Computed values

La2Cu4AlSn3 (space group P-4m2)
functional: r2SCAN
real part of the dielectric function at 633 nm: 2.1
optical dielectric constant (imaginary part, 633 nm): 18

Mo2O4(P2O7) (space group Pnma), Sb on Mo's site, site 4c at -0.0 0.25 0.22
functional: r2SCAN with HSE06 band edges
zero-phonon line energy E_ZPL for capture of a hole by the defect with charge -1: 2.77 eV
Franck-Condon shift dFC for capture of a hole by a center of charge -1: 1.16 eV
average phonon energy ⟨ħω⟩ for hole trapping at a defect of charge -1: 73 meV
lower-bound estimate of the Huang–Rhys parameter S for hole trapping in charge state -1: 15.9
classical hole capture barrier (q = -1): 0.55 eV
luminescence band maximum for radiative capture of a hole by the defect with charge -1: 1.61 eV

Ga3Al4P2As5 (space group R3m), germanium-for-arsenic substitution (Ge_As) (site 1 of 5), 1 out of 15
functional: PBEsol
substitutional energy: 1.2 eV

NaNd(SO4)2 (space group P-1)
functional: r2SCAN
elastic stiffness C45: 6.1 GPa
elastic stiffness C46: -0.6 GPa
elastic stiffness C56: 3.4 GPa

Ba4US6 (space group R-3c)
functional: r2SCAN+rVV10
me*: 3.90 m_0

Cs3Eu4Cl12 (space group Im-3)
functional: r2SCAN+rVV10
nearest-neighbour bond length d(Eu–Cl): 2.79 angstrom
nearest-neighbour bond length d(Cs–Cl): 3.58 angstrom

glassy ZrScTaMgOx (Zr:Sc:Ta:Mg = 45:29:19:7)
functional: r2SCAN+rVV10
remark: a learned potential made the glass
glass-limit thermal conductivity at 300 K from Cahill's formula: 1.1 W/(m K)
Cahill-Pohl minimum thermal conductivity at high temperature: 1.3 W/(m K)
compressional wave velocity: 5.87 km/s
shear sound velocity: 3.07 km/s

Zn2VIO7 (space group Pc)
functional: r2SCAN
remark: without LO-TO splitting
top zone-centre optical mode: 939 cm^-1

LiTiP2O7 (space group P21), neutral O vacancy (site 6 of 7), 44-atom cell, from the pure elements
functional: HSE06
defect formation energy: 4.5 eV

Fr3PbHg2F9 (space group P-3m1)
functional: r2SCAN
formation energy relative to the convex hull: 0.0 meV/atom
density: 7.77 g cm⁻³
SOC-corrected formation energy: -2.312 eV atom⁻¹

SnTaNbO6 (space group Cm), holes
functional: r2SCAN + spin-orbit coupling
S (300 K, doping 1e+18 cm⁻³): 691 μV K⁻¹
S (300 K, doping 1e+19 cm⁻³): 493 μV K⁻¹
S (300 K, doping 1e+20 cm⁻³): 297 μV K⁻¹
S (300 K, doping 1e+21 cm⁻³): 115 μV K⁻¹

(10-11)-oriented Y5Sn3 surface (space group P63/mcm), Y-terminated, with Sn beneath
functional: r2SCAN
workfunction: 3.3 eV

Ca24Mg7SnO32 (space group Fmmm)
functional: r2SCAN0
total magnetic moment per atom: 0.0 μB per atom

Sc3PtAl3Sn2 (space group P-62m)
functional: r2SCAN
mean ε2 over 800–2500 nm (interband only, no Drude term): 16

LaYAl3 (space group Cmcm)
functional: r2SCAN
closest Al–Al contact distance: 2.54 angstrom
nearest-neighbour bond length d(Y–Al): 3.12 angstrom
nearest-neighbour bond length d(La–Al): 3.35 angstrom

(100)-oriented hollandite KCr4O8 surface, terminated by a half-occupied layer of K, with O beneath
functional: r2SCAN
workfunction: 4.2 eV

BaPbTi2O6 (space group Amm2)
functional: r2SCAN
unit-cell edge length a: 3.934 angstrom
b-axis length: 7.890 angstrom
c-axis length: 8.322 angstrom

Sc3ZnN (space group Pm-3m)
functional: r2SCAN
incompressibility: 114 GPa

HgIn2Te2 (space group P21/m)
functional: the RPA on formation and cohesion (on r2SCAN's orbitals)
RPA cohesive energy: 2.18 eV atom⁻¹

ScHf2Rh5 (space group Pbam)
functional: r2SCAN
resistivity–mean free path product along the worst axis: 29.5 ×10⁻¹⁶ Ω m²

Ti4RhAu3 (space group I4/mmm)
functional: HSE06
calculated energy band gap: 0.0 eV

Ca2Zn3S4Te (space group R3m)
functional: AM05
remark: doubtful: it includes the strain energy of another functional's geometry
ΔHf: -0.9 eV atom⁻¹

CsLiPr2S4 (space group Cmcm)
functional: r2SCAN+rVV10
remark: 4f levels left out
formation energy relative to the convex hull: 0.0 meV/atom
density: 4.22 g cm⁻³

CaNi5 (space group Imma)
functional: r2SCAN
perceptual lightness L*: 82
CIE 1976 a* coordinate: -1
CIELAB yellow-blue coordinate b*: 6
CIE 1976 a,b chroma: 6

YRh2Sb2 (space group P4/nmm)
functional: r2SCAN
N_4d(EF) of Y in states/(eV·Y atom): 0.58
N_4d(EF) of Rh in states/(eV·Rh atom): 0.52
N_5s(EF) of Sb in states/(eV·Sb atom): 0.050
N_5p(EF) of Sb in states/(eV·Sb atom): 0.28

Hf2Zn3Al (space group Pmm2)
functional: r2SCAN
interband contribution to ε2 at 3 eV: 13
interband contribution to ε2 at 5 eV: 12

FeNi14Al (space group Amm2)
functional: r2SCAN
average Bader volume of Fe: 11.0 Å^3
average Bader volume of Ni: 11.1 Å^3
average Bader volume of Al: 4.9 Å^3

CsRb2Au3Br6 (space group C2/m), cell parameters taken from CsK2Au3Br6
functional: vdW-DF-cx
calculated minimum vertical band gap: 3.270 eV

Ni8GeSi7 (space group P-1)
functional: r2SCAN
elastic stiffness C44: 125 GPa
elastic stiffness C55: 124 GPa
elastic stiffness C66: 80.4 GPa
elastic stiffness C14: -0.3 GPa
elastic stiffness C15: 0.2 GPa
elastic stiffness C16: 20.0 GPa

lead titanate (space group C2/m)
functional: r2SCAN+rVV10
occupation n_2p per O atom: 4.9
normalized first moment of the occupied O 2p projected density of states about the VBM: -2.90 eV

LiVC2O6 (space group R-3)
functional: HSE06
calculated energy band gap: 3.1 eV

BaSr2InO (space group P4/mmm)
functional: r2SCAN+rVV10
N_5d(EF) of Ba in states/(eV·Ba atom): 0.61
N_4d(EF) of Sr in states/(eV·Sr atom): 0.30
N_5s(EF) of In in states/(eV·In atom): 0.014
N_5p(EF) of In in states/(eV·In atom): 1.29
N_2p(EF) of O in states/(eV·O atom): 0.007